First-principles data

r2SCAN+U predicts that trigonal lithium silver plutonium fluoride LiAgPuF₆ (P3̄1c) has a magnetization of 0.35 T.
GGA-PBEsol gives orthorhombic Mg-Al compound Mg₂Al (Pnma) a K0 of 47 GPa.
HSE gives chlorine on the oxygen site (Cl_O) in orthorhombic ordered Mg₀.₇₅Hg₀.₂₅O (Cmmm) (Wyckoff position 4i (0, 0.24, 0)) a charge-state transition level (1+/0) referenced to the VBM of 2.15 eV and a charge-state transition level (1+/0) under the CBM of 0.00 eV.
r²SCAN gives Hf2Ni2InBi (I-42d) a maximum longitudinal piezoelectric coefficient e33* of 0.25 C/m2, a largest longitudinal piezoelectric modulus d of 1.8 pC/N, a largest piezoelectric shear constant d of 3.1 pC/N, a hydrostatic charge coefficient dh (absolute value) of 0.0 pC/N, a maximum longitudinal piezoelectric voltage coefficient of 7.8 mV m/N and a (k_t²)_max of 0.1 %.
r²SCAN predicts that tetragonal Ba₂CaCu₂CdO₆ (P4/mmm) has an electron effective mass in the ab plane of 0.67 m0 and an electron effective mass me* along the c direction of 24 m0.
r²SCAN gives 6H-Ba₃InRu₂O₉ a Ru NQCC (absolute value) of 102 MHz and a highest-frequency Ru NQR line of 30.5 MHz.
HSE gives tetragonal Lu₂Si₂O₇ (P4₃2₁2) an electronic contribution to the dielectric constant of 3.16, an index of refraction of 1.78, an optical anisotropy Δn of 0.013, a R (below Eg) of 0.078 and an electronic polarisability of 12.8 Å³ per formula unit. Experiment gives Lu2Si2O7 (C2/m) a refractive index of 1.74 (Ce-doped).
r²SCAN predicts that Mg2RuZn3 (R-3m) has a Drude plasma frequency of 3.58 eV, a √⟨v_F²⟩ of 4.87 ×10⁵ m/s, a ρ0λ product of 19.8 ×10⁻¹⁶ Ω m², a lowest plasma frequency ωp of 3.44 eV, a maximum plasma energy ħω_p of 3.84 eV and a ρλ along the most favorable axis of 18.1 ×10⁻¹⁶ Ω m².
HSE predicts that a platinum-on-lanthanum antisite defect (Pt_La) in tetragonal barium lanthanum platinum oxide BaLa₂PtO₅ (P4/mbm) has a charge-state transition level (1+/0) referenced to the VBM of 0.64 eV, a charge-state transition level (1+/0) under the CBM of 3.03 eV, a charge-state transition level (0/1−) referenced to the VBM of 0.75 eV, a charge-state transition level (0/1−) under the CBM of 2.92 eV, a charge-state transition level (1−/2−) referenced to the VBM of 1.87 eV and a charge-state transition level (1−/2−) under the CBM of 1.80 eV.
r²SCAN gives NiHg4 (Im-3m) an absorptive part of the interband relative permittivity at 0.5 eV of 24, an absorptive part of the interband relative permittivity at 0.75 eV of 41, an absorptive part of the interband relative permittivity at 1 eV of 63, an absorptive part of the interband relative permittivity at 1.25 eV of 64, an absorptive part of the interband relative permittivity at 1.5 eV of 31 and an absorptive part of the interband relative permittivity at 2 eV of 19.
r2SCAN+rVV10 gives monoclinic ZrO(C₂O₄) (C2/c) an E_f of -2.10 eV atom⁻¹.
r²SCAN predicts that monoclinic barium neptunium oxide Ba₂NpO₅ (C2/c) has a crystal density of 6.82 g/cm³, an energy above the convex hull of competing phases of -23 meV atom⁻¹ and an E_coh per atom of 6.08 eV atom⁻¹.
r2SCAN+U gives K2Cu3CoF12 (P-1) an E_f of -2.21 eV atom⁻¹.
r²SCAN gives SrZnOS (Cmc21) an electron polaron coupling constant α of 1.29, an Eb (electron polaron) of 59 meV, an electron polaron mass of 0.37 m0, a Frohlich coupling strength for holes of 2.65, a hole-polaron binding energy Eb of 124 meV and a h⁺ polaron eff. mass of 2.4 m0.
r²SCAN gives hexagonal strontium palladium gold phosphide Sr₂PdAuP₂ (P6̄m2) a Drude plasma frequency of 3.77 eV, a √⟨v_F²⟩ of 8.24 ×10⁵ m/s, a ρ0λ product of 28.7 ×10⁻¹⁶ Ω m², a lowest plasma frequency ωp of 0.19 eV, a maximum plasma energy ħω_p of 4.62 eV and a ρλ along the most favorable axis of 19.1 ×10⁻¹⁶ Ω m².
r²SCAN gives La3Cu2O7 (I4/mmm) an E_f of -2.59 eV atom⁻¹.
r²SCAN gives tetragonal calcium gold arsenide Ca₄Au₃As (I4/mmm) an E_f of -0.94 eV atom⁻¹.
r2SCAN with HSE06's shift gives amorphous Ge37Se49Te14 (remark: a learned potential made the glass; this method failed a lab check: Tauc gap, between like materials) a calculated Tauc optical gap of 0.999 eV.
r2SCAN+rVV10 gives tetragonal barium uranium sulfide Ba₄U₃S₁₀ (I4/mmm) an average QTAIM atomic volume of Ba of 30.1 Å^3, an average QTAIM atomic volume of U of 18.5 Å^3 and an average QTAIM atomic volume of S of 32.8 Å^3.
r²SCAN predicts that ZrPd6Pt2 (C2/m) has a density of states at the Fermi level of 0.92 per eV per atom.
the study of a defect in DD-RSH-CAM (with r2SCAN's lattice and size correction) predicts that fluorine at an interstitial site (Fᵢ) in tetragonal strontium platinum titanium oxide Sr₂PtTiO₆ (I4/m) has a defect acceptor ionization energy EA − EV from DD-RSH-CAM of 1.04 eV and a min(ET − EV, EC − ET) for the deepest defect level in DD-RSH-CAM of 1.04 eV.
GGA-PBEsol predicts that a (112̄0)-oriented rhombohedral Pd-Ni compound PdNi₃ surface (R3̄m) (7.7 Å thick film) has a surface energy γ of 2.21 J/m2.
r2SCAN with HSE06 band edges gives a magnesium vacancy defect (Vac_Mg) in cordierite (Mg₂Al₄Si₅O₁₈) (remark: further charges may be stable) a charge-state transition level (1−/2−) referenced to the VBM of 3.08 eV and a charge-state transition level (1−/2−) under the CBM of 3.65 eV.
r²SCAN gives cubic radium scandium neptunium oxide Ra₂ScNpO₆ (Fm3̄m) an E_f of -3.41 eV atom⁻¹.